Task: estimate the r2SCAN result for Co$_{6}$InAs$_{4}$ [#187].
Answer: formation energy relative to the convex hull 170 meV per atom, E$_{coh}$ per atom 3.85 eV/atom, density of states at the Fermi energy 0.52 per eV per atom, bare Sommerfeld coefficient 13.5 mJ/(mol K²) and calculated density 8.79 g/cm³